Calculated properties

r2SCAN+rVV10 gives tetragonal In4SnBi4 in I4/m, #87 a spectral width of the indefinite-permittivity range of 0.00 eV and an absorptive part ε2 of the interband dielectric function averaged from 800 to 2500 nm of 80.